DFT results

DFT-r2SCAN run on Y5Sc4Ir4 intermetallic (I4/m) finished: Y-4d N(EF) per eV per Y atom = 1.09, Sc-3d N(EF) per eV per Sc atom = 1.11, Ir-5d N(EF) per eV per Ir atom = 0.27